Simulation summary

* tetragonal Ra2YO3Cl (P4/nmm): r²SCAN average atomic basin volume of radium from Bader analysis 28.6 Å3, average atomic basin volume of yttrium from Bader analysis 12.7 Å3, average atomic basin volume of oxygen from Bader analysis 16.6 Å3, average atomic basin volume of chlorine from Bader analysis 31.6 Å3
* hexagonal TiRuP (P-62m): r²SCAN average atomic basin volume of titanium from Bader analysis 9.6 Å3, average atomic basin volume of ruthenium from Bader analysis 15.8 Å3, average atomic basin volume of phosphorus from Bader analysis 15.6 Å3